DFT results

formula & symmetry & theory & constant-volume heat capacity (Cv, 50 K) [J/(mol K)] & constant-volume heat capacity (Cv, 100 K) [J/(mol K)] & constant-volume heat capacity (Cv, 200 K) [J/(mol K)] & constant-volume heat capacity (Cv, 298 K) [J/(mol K)] & constant-volume heat capacity (Cv, 600 K) [J/(mol K)] & constant-volume heat capacity (Cv, 1000 K) [J/(mol K)] \\
\hline
Pr$_2$Ta$_2$O$_7$Cl$_2$ & C2/m, no. 12 & r2SCAN & 44 & 124 & 218 & 261 & 304 & 317 \\